DFT results

According to PBEsol, rhombohedral Ta2V3Mn (R-3m) has a total magnetic moment of 0.00 μB per formula unit.

At the r²SCAN+rVV10 level, tetragonal K5SbH3I (P4mm) shows a total magnetic moment of 0.00 μB per formula unit.

According to r²SCAN+D3, cubic CeOs4P12 (Im-3) (remark: in its own antiferromagnetic order) has a total magnetic moment of 0.00 μB per formula unit.

At the r2SCAN level, tetragonal NH4NiBr3 (I4/mcm) shows a total magnetic moment of 0.00 μB per formula unit.

According to r2SCAN, V6Mo (C2/m) has a total magnetic moment of 0.00 μB per formula unit.

According to HSE06+D3, tetragonal LaAg2GaS4 (I-42m) has a total magnetic moment of 0.00 μB per formula unit.

At the revPBE+D3 level, URu2Si2 (I4/mmm) (remark: in its own antiferromagnetic order) shows a total magnetic moment of 0.00 μB per formula unit.

At the r²SCAN+D4 level, monoclinic Ga(NO2)(NO3)4 (C2) shows a total magnetic moment of 0.00 μB per formula unit.

According to r2SCAN, monoclinic Ti2GeO6 (C2) has a total magnetic moment of 0.00 μB per formula unit.

At the r2SCAN level, orthorhombic strontium hafnate (SrHfO3) (Pnma) shows a total magnetic moment of 0.00 μB per formula unit.

According to PBE+U, tetragonal SrLa2Cr2O7 (I4/mmm) has a total magnetic moment of 0.00 μB per formula unit.

According to PBEsol, orthorhombic SrScO (Cmcm) (remark: the magnetic order is undecided) has a total magnetic moment of 0.25 μB per formula unit.

According to r²SCAN+rVV10, orthorhombic Mn2Pd (Cmcm) has a total magnetic moment of 0.00 μB per formula unit.

According to r2SCAN, La2FeO4 (I4/mmm) (remark: other calculations of this phase find no net moment) has a total magnetic moment of 3.68 μB per formula unit.

According to r2SCAN, tetragonal tantalum phosphide (TaP) (I41md) has a total magnetic moment of 0.00 μB per formula unit.

According to r2SCAN, tetragonal AgIn2AsS2 (I-4m2) has a total magnetic moment of 0.00 μB per formula unit.

According to r²SCAN+U, monoclinic CuPO4 (C2/c) has a total magnetic moment of 0.00 μB per formula unit.

According to r²SCAN+rVV10, monoclinic Al3RhO6 (C2) has a total magnetic moment of 0.00 μB per formula unit.

According to r2SCAN, MgMnZn4 (F-43m) has a total magnetic moment of 0.00 μB per formula unit.

According to r²SCAN+U+rVV10, monoclinic lithium manganese(III) oxide (LiMnO2) (Cm) has a total magnetic moment of 0.00 μB per formula unit.

According to PBEsol, Fe9Co2Pd (P4/mmm) (remark: another spin order may be lower) has a total magnetic moment of 26.81 μB per formula unit.

At the r2SCAN level, hexagonal Ba5Bi2O9Cl2 (P63/mmc) shows a total magnetic moment of 0.00 μB per formula unit.

At the PBE0 level, tetragonal lanthanum vanadate shows a total magnetic moment of 0.00 μB per formula unit.

According to r2SCAN, Nb3N (Cmcm) has a total magnetic moment of 0.00 μB per formula unit.

At the r2SCAN level, tetragonal Ni15Cu4Zn (P4/mmm) shows a total magnetic moment of 8.23 μB per formula unit.

At the PBE+U level, rhombohedral KNiVO4 (R-3) shows a total magnetic moment of 0.00 μB per formula unit.

At the r2SCAN level, orthorhombic Sr2ScAlO5 (Ima2) shows a total magnetic moment of 0.00 μB per formula unit.

According to r²SCAN+rVV10, CuInZrSe2S (Cmcm) has a total magnetic moment of 0.00 μB per formula unit.

At the PBEsol level, orthorhombic Mn5Pt (Cmmm) (remark: doubtful; another spin order may be lower) shows a total magnetic moment of 0.97 μB per formula unit.

At the r2SCAN level, orthorhombic CaAgPO4 (Cmcm) shows a total magnetic moment of 0.00 μB per formula unit.

At the rev-vdW-DF2+U level, orthorhombic Ca2MnO3 (Immm) shows a total magnetic moment of 0.00 μB per formula unit.

According to LDA, tetragonal Sc4ZrFe5 (P4/mmm) (remark: another spin order may be lower) has a total magnetic moment of 1.97 μB per formula unit.